First-principles data

crystal	symmetry	case	theory	remark	result
orthorhombic MnRhSe2	Pmm2, #25	for T = 300 K	r2SCAN+rVV10	-	median MFP of heat-carrying phonons 24 nm; median phonon group velocity (heat-carrying modes) 1.8 km/s; median τ of heat-carrying phonons 14 ps
Sr2Pd3AlGe4	P-4m2	-	DFT-r2SCAN	-	EFG Vzz (Sr) 2.81 ×10²¹ V/m²; electric field gradient asymmetry η at the strontium nucleus 0.40; absolute value of eQV_zz/h at the strontium nucleus 20.7 MHz; highest Sr NQR frequency 3.41 MHz; EFG Vzz (Al) -1.08 ×10²¹ V/m²; electric field gradient asymmetry η at the aluminum nucleus 0.00
tetragonal V2NiAu	P4/mmm, #123	-	DFT-r2SCAN	-	absolute value of eQV_zz/h at the nickel nucleus 4.04 MHz; highest Ni NQR frequency 2.02 MHz
Sr2Mg4InSn3	P-4m2	-	DFT-r2SCAN	-	colour parameter L* 75; CIE a* -3; CIELAB b* -7; CIE 1976 a,b chroma 8
NbPdSi	P-62m	-	DFT (LDA)	-	computed bandgap 0.00 eV
amorphous Zr78Nb22	-	-	DFT-r2SCAN	a learned potential made the glass; this method failed its lab check	total thermal conductivity (T = 600 K) 11.7 W/mK
hexagonal Cs6CdS4	P6_3mc, #186	-	r2SCAN+rVV10	-	CBM effective mass 0.47 m0
KFeO3	Pm-3m	-	BLYP	-	electronic density of states near the Fermi level (within about 0.4 eV) 0.427 states/eV per atom; spin polarization P close to the Fermi level -42.80 %; highest spin moment of any atom 2.478 μB
I-42d CdSnP2 (101)/I-42d ZnSnP2 (101), lattice match 3	-	-	r2SCAN+rVV10	-	work of separation 1.83 J/m^2; minimum atom–atom separation across the interface 2.36 Å
NaBa4B3N6	Im-3m	-	DFT-r2SCAN	-	highest N NQR frequency 0.150 MHz
tetragonal Ag2MgSiS4	I-42m, #121	for T = 300 K	DFT-r2SCAN	-	intragrain lattice thermal conductivity along a for a grain size of 100 nm 1.2 W/mK; lattice contribution to the thermal conductivity along b within one grain of size 100 nm 1.2 W/mK; intragrain lattice thermal conductivity along c for a grain size of 100 nm 0.57 W/mK
monoclinic ThTa2O7	C2/m, #12	-	DFT-r2SCAN	-	elastic constant C46 -32.6 GPa